Simulation summary

- CsAsH(010) surface (space group C2/m), 5.6 Å thick film: hybrid DFT (HSE06) calculated smallest direct gap 1.250 eV
- 4H-silicon carbide, (10-10)-plane biaxial strain: +1.5%: hybrid DFT (HSE06) calculated smallest direct gap 4.309 eV [experiment: unstrained SiC (cubic, F-43m): smallest direct gap = 6.0 eV (300 K)]